{"formula": "vertical boron nitride/hafnium disulfide heterostructure of monolayers", "xc": "r2SCAN+rVV10 with HSE06 band edges", "remark": "this method failed a lab check: barrier for holes", "band offset VBM(HfS2) − VBM(BN) [eV]": -0.200}
{"formula": "vertical WSSe/molybdenum sulfide selenide heterostructure of monolayers", "xc": "r2SCAN+rVV10 with HSE06 band edges", "remark": "this method failed a lab check: barrier for holes", "band offset VBM(MoSeS) − VBM(WSSe) [eV]": -1.039}
{"formula": "vertical lanthanum oxychloride/tin disulfide heterostructure of monolayers", "xc": "r2SCAN+rVV10 with HSE06 band edges", "remark": "this method failed a lab check: barrier for holes", "band offset VBM(SnS2) − VBM(LaOCl) [eV]": 0.660}
{"formula": "CH on SiH", "xc": "r2SCAN+rVV10 with HSE06 band edges", "remark": "this method failed a lab check: barrier for holes", "band offset VBM(SiH) − VBM(CH) [eV]": -0.195}